LuMo3 (space group P4/nmm) was studied in r2SCAN meta-GGA, where its volume per atom equals 18.3 Å^3/atom.

Mg5HgSTe5 (space group Pmm2) (constrained to the Cd5HgSTe5 lattice) was studied in GGA-PBEsol, where its average electron effective mass equals 0.15 m_e.

LaZnPO (space group R-3m) (uniaxially strained by -4.5% along [11-20]) was studied in r2SCAN meta-GGA, where its wavenumber of the lowest-lying optical phonon at the Brillouin zone centre (negative if imaginary) equals 73.19 cm-1.

The (010) face of Cu2CdSnTe3S (space group Cm) (Cu termination above 2 Te, from the bulk band edges) was studied in r²SCAN+rVV10, where its surface ionization energy equals 5.28 eV.

IrCoAl2 (space group Fm-3m) (constrained to the IrRhAl2 lattice) was studied in HISS, where its calculated Eg equals 0.00 eV.

ordered Ga0.5Al0.5N (space group P4/nmm) (at p = 2 GPa) was studied in rMGGAC, where its calculated lowest direct band-gap energy E_dir equals 3.921 eV.

Within r²SCAN+rVV10, BaPtBiSb (space group Cmcm) is found to have an elastic constant C11 of 88.9 GPa, an elastic constant C12 of 38.6 GPa, an elastic constant C13 of 45.2 GPa, an elastic constant C22 of 106 GPa, an elastic constant C23 of 53.5 GPa and an elastic constant C33 of 96.2 GPa.

K4MgBr6 (space group R-3c) was studied in r²SCAN+rVV10, where its electron effective mass in the ab plane equals 0.37 m_e and its electron effective mass me* along the c direction equals 0.35 m_e.

Within r2SCAN meta-GGA, Fr2AgAsCl6 (space group Fm-3m) (+1.2% biaxial strain in the (001) plane) is found to have an energy relative to the unstrained structure of 1.096 meV atom⁻¹ and a mean in-plane stress σ∥ (positive = tensile) of 0.481 GPa.

Within r2SCAN meta-GGA, Zr2Pt2In (space group P42/mnm) is found to have an average imaginary part of the interband relative permittivity (800–2500 nm) of 38.

SrZnO2 (space group P3121) was studied in MACE-MPA-0 (machine-learned potential), where its Voigt–Reuss–Hill shear modulus equals 29.27 GPa, its Hill-averaged Young's modulus equals 79.05 GPa, its elastic tensor component C11 equals 132.2 GPa, its elastic tensor component C12 equals 79.48 GPa, its elastic tensor component C13 equals 63.45 GPa and its elastic tensor component C33 equals 118.3 GPa.

Within r²SCAN+rVV10, Ba2TeCl2 (space group P-3m1) is found to have a closest Ba–Cl contact distance of 3.12 angstrom and a closest Ba–Te contact distance of 3.53 angstrom.